DFT results

crystal & symmetry & system & functional & remark & result \\
\hline
tetragonal RbNaS & P4/nmm & sulfur self-interstitial & DD-RSH-CAM & - & transition level above valence band (+2/0) 1.01 eV; transition level below conduction band (+2/0) 3.76 eV; transition level above valence band (0/-2) 4.23 eV; transition level below conduction band (0/-2) 0.53 eV \\
tetragonal Ga$_{2}$TeSe$_{2}$ & I4$_{1}$md & praseodymium-on-gallium substitution & r²SCAN+rVV10 with HSE06 band edges & 4f levels left out & transition level above valence band (+1/0) 0.33 eV; transition level below conduction band (+1/0) 2.19 eV; transition level above valence band (0/-2) 2.11 eV; transition level below conduction band (0/-2) 0.42 eV \\
amorphous O$_{60}$La$_{20}$Al$_{20}$ & - & tellurium-on-aluminum substitution, mean over sites & HSE & this method failed its lab check; a learned potential made the glass & transition level above valence band (+3/+1) 1.61 eV; transition level below conduction band (+3/+1) 3.66 eV \\
hexagonal Na$_{6}$MgS$_{4}$ & P6$_{3}$mc & aluminum-on-magnesium substitution & r²SCAN with HSE06 band edges & - & transition level above valence band (+1/0) 3.49 eV; transition level below conduction band (+1/0) 0.07 eV \\
orthorhombic niobium oxide trifluoride & Cmcm & hydrogen interstitial defect & DD-RSH-CAM & - & transition level above valence band (+1/0) 5.84 eV; transition level below conduction band (+1/0) 0.01 eV \\
YCuSe2 & C2/m & Cu vacancy & r²SCAN with HSE06 band edges & - & transition level above valence band (0/-1) 0.04 eV; transition level below conduction band (0/-1) 1.93 eV \\
hexagonal La2O3 & P-3m1 & Y on La's site & r²SCAN with HSE06 band edges & further charges may be stable & transition level above valence band (+2/0) 0.81 eV; transition level below conduction band (+2/0) 4.47 eV \\
Ba2CaAl2P4 & C2/m & Ba vacancy & r²SCAN+rVV10 with HSE06 band edges & further charges may be stable & transition level above valence band (0/-2) 0.23 eV; transition level below conduction band (0/-2) 0.78 eV \\
CdSbS2Cl & Pnma & Sn on Sb's site & HSE & - & transition level above valence band (+1/-1) 0.90 eV; transition level below conduction band (+1/-1) 1.51 eV \\
monoclinic RbBe$_{2}$P$_{3}$O$_{10}$ & C2/c & copper-on-beryllium substitution & HSE & - & transition level above valence band (+1/0) 0.34 eV; transition level below conduction band (+1/0) 7.25 eV; transition level above valence band (0/-1) 4.41 eV; transition level below conduction band (0/-1) 3.19 eV \\
h-boron nitride & - & carbon-on-nitrogen substitution complexed with a carbon-on-nitrogen substitution & HSE & - & transition level above valence band (+1/0) 0.33 eV; transition level below conduction band (+1/0) 5.22 eV; transition level above valence band (0/-1) 2.12 eV; transition level below conduction band (0/-1) 3.43 eV; transition level above valence band (-1/-2) 3.82 eV; transition level below conduction band (-1/-2) 1.73 eV \\
3R-gallium(II) selenide & - & missing gallium atom, site 3a at 0 0 0.1 & r²SCAN+rVV10 with HSE06 band edges & further charges may be stable & transition level above valence band (0/-1) 0.06 eV; transition level below conduction band (0/-1) 1.78 eV; transition level above valence band (-1/-2) 1.47 eV; transition level below conduction band (-1/-2) 0.37 eV; transition level above valence band (-2/-3) 1.59 eV; transition level below conduction band (-2/-3) 0.25 eV \\
orthorhombic BaSi$_{6}$N$_{8}$ & Imm2 & missing nitrogen atom, site 4c at 0.22 0 0.54 & DD-RSH-CAM & - & transition level above valence band (-1/-2) 4.87 eV; transition level below conduction band (-1/-2) 0.53 eV; transition level above valence band (-2/-3) 5.20 eV; transition level below conduction band (-2/-3) 0.19 eV \\
baddeleyite-type NbON & P21/c & O vacancy & r²SCAN with HSE06 band edges & further charges may be stable & transition level above valence band (+1/0) 2.33 eV \\
rhombohedral MgAl$_{2}$Se$_{4}$ & R$\bar{3}$m & fluorine-on-selenium substitution, site 6c at 0 0 0.3 & HSE & further charges may be stable & transition level above valence band (+1/-1) 1.92 eV; transition level below conduction band (+1/-1) 0.16 eV \\
layered perovskite BaLa$_{2}$In$_{2}$O$_{7}$ & - & missing indium atom & HSE & - & transition level above valence band (+3/+1) 0.67 eV; transition level below conduction band (+3/+1) 3.41 eV; transition level above valence band (+1/0) 1.17 eV; transition level below conduction band (+1/0) 2.92 eV; transition level above valence band (0/-3) 1.24 eV; transition level below conduction band (0/-3) 2.85 eV \\